* K₈Bi₂Se (space group Immm): r²SCAN+rVV10 electron mass (along a) 0.15 m_e, electron mass (along b) 0.16 m_e, electron mass (along c) 0.18 m_e
* Si2Te3 (space group P-31m), sheet, 3 layers: r²SCAN+rVV10 work function 4.7 eV
* Cr₆InP (space group Pm3̄), lattice parameters set to Cr₆AlP values: HSEsol Poisson's ratio (Hill average) 0.307, longitudinal speed of sound in a polycrystal 7.678 km/s, transverse speed of sound in a polycrystal 4.051 km/s, elastic Debye temperature 609.3 K
* LaSeCl (space group F4̄3m): HSE06 hybrid DFT formation energy -2.4 eV per atom